Computed values

Q: What does DFT (LDA) give for Zn3PbSe4 [Pm-3m, No. 221]?
A: The unit cell volume (8 atoms) is 162.4 Å³.

Q: What does DFT-r2SCAN give for KNaTiGeO5 [Cmme, No. 67]?
A: The conventional cell volume (36 atoms) is 501.1 Å³.

Task: estimate the DFT-PBEsol result for rutile CoF2.
Answer: cell volume V 67.49 Å³ and number of formula units Z 2

Task: estimate the HSEsol result for Cu2ZnGeSe4 [I-4].
Answer: conventional cell volume 341.0 Å³ and number of atoms in the cell 16

Q: What does DFT-HSE06 give for Pt4Al3GaGe4 [P-43m, No. 215]?
A: The cell volume is 209.2 Å³ and the number of formula units Z is 1.

Q: What does DFT-PBE give for BaBi [P63/mmc]?
A: The unit cell volume is 183.5 Å³ and the number of formula units Z is 2.

Task: estimate the DFT-r2SCAN result for CaNdRu2Al2B [I4mm, No. 107].
Answer: cell volume 272.9 Å³ and number of formula units Z 2

Task: estimate the PET-OMat-S (machine-learned potential) result for Cs2NaInCl6 [Fm-3m].
Answer: unit cell volume 1244 Å³ and number of formula units Z 4

Q: What does DFT-PBEsol give for Cd6S2Se3Te [Pm, No. 6]?
A: The unit-cell volume (Z = 1) is 335.4 Å³.

Q: What does r²SCAN+rVV10 give for In2TeSe [P3m1, No. 156]?
A: The unit-cell volume is 260.8 Å³ and the number of formula units Z is 2.

Task: estimate the SevenNet-l3i5 (machine-learned potential) result for CoAgTe4 [P2/m, No. 10].
Answer: unit cell volume (6 atoms) 153.5 Å³

Q: What does DFT-r2SCAN give for BaAlO4 [P1, No. 1]?
A: The conventional cell volume (60 atoms) is 945.6 Å³ and the volume per atom is 15.76 Å³.

Q: What does SevenNet-l3i5 (machine-learned potential) give for Hf2ZrNbO8 [Amm2, No. 38]?
A: The unit-cell volume (24 atoms) is 273.4 Å³.

Q: What does rev-vdW-DF2 give for LiSbO2 [P4mm, No. 99]?
A: The volume of the unit cell (Z = 1) is 58.45 Å³.

Task: estimate the DFT-r2SCAN result for MnPdGe2 [Pmc2_1, No. 26].
Answer: volume of the unit cell (Z = 2) 126.1 Å³

Q: What does r²SCAN+rVV10 give for NbReO6 [P-1, No. 2]?
A: The volume of the conventional unit cell (Z = 2) is 214.9 Å³.

Task: estimate the DFT-PBEsol result for Rb2TaSCl5 [I4mm, No. 107].
Answer: volume of the conventional unit cell 500.7 Å³ and number of formula units Z 2

Q: What does r²SCAN+D3(BJ) give for BSeS [P-1, No. 2]?
A: The unit cell volume is 136.5 Å³ and the number of atoms in the cell is 6.

Q: What does DFT-r2SCAN give for GaSbO4 [P-421m]?
A: The volume of the conventional unit cell (Z = 2) is 129.8 Å³.

Task: estimate the DFT-r2SCAN result for Ba2AlNbO6 [Fm-3m].
Answer: unit cell volume 506.8 Å³, number of atoms in the cell 40 and volume per atom 12.67 Å³

Q: What does r²SCAN+D3(BJ)-ATM give for La2RhPdB2N2 [C222]?
A: The volume of the unit cell is 677.8 Å³ and the number of atoms in the cell is 48.

Q: What does r²SCAN+SOC give for Pd3In [Pmmn, No. 59]?
A: The unit cell volume (8 atoms) is 127.9 Å³ and the volume per atom is 15.99 Å³.

Q: What does DFT-r2SCAN give for Ta3W5 [Pmmm]?
A: The unit-cell volume is 132.8 Å³, the number of formula units Z is 1 and the volume per atom is 16.60 Å³.

Task: estimate the PET-MAD-S 1.6+D3(BJ) (machine-learned potential) result for CdHgSeTe [Pmm2, No. 25].
Answer: unit cell volume 126.7 Å³ and number of formula units Z 1

Q: What does PET-OMAD-S+D3(BJ) (machine-learned potential) give for MgHfIrAl [F-43m]?
A: The cell volume is 251.4 Å³ and the number of atoms in the cell is 16.

Task: estimate the DFT-r2SCAN result for tetragonal LaOF.
Answer: cell volume 96.84 Å³ and number of atoms in the cell 6

Q: What does DFT-PBE give for In2O3 [Pnma, No. 62]?
A: The conventional cell volume is 254.6 Å³, the number of formula units Z is 4 and the volume per atom is 12.73 Å³.

Q: What does DFT-r2SCAN give for NbFeSb [P-62m, No. 189]?
A: The cell volume is 154.1 Å³ and the number of formula units Z is 3.

Task: estimate the r²SCAN+SOC result for Y3PtGa3Sn2 [P-62m, No. 189].
Answer: cell volume (Z = 1) 199.3 Å³ and volume per atom 22.14 Å³

Task: estimate the DFT-r2SCAN result for bcc Sn [Im-3m, No. 229] (remark: doubtful).
Answer: cell volume V (2 atoms) 53.76 Å³

Task: estimate the DFT-r2SCAN result for AgAlTe2 [Pmc2_1, No. 26].
Answer: unit-cell volume 245.8 Å³, number of formula units Z 2 and volume per atom 30.73 Å³

Task: estimate the r²SCAN+rVV10 result for InS [P6_3/mmc, No. 194].
Answer: volume of the conventional unit cell (8 atoms) 211.4 Å³